Computed values

| Compound | Symmetry | Case | Theory | Photodiode electron mobility μn [cm²/(V s)] | μp in the photodiode [cm²/(V s)] |
|---|---|---|---|---|---|
| SrLaGaSnO6 | Pc | wavelength: 193, thickness: 2000, diameter: 50, bias: 3, gap: HSE06, bands: semilocal | AMSET (on r2SCAN's bands) | 73.0 | 5.4 |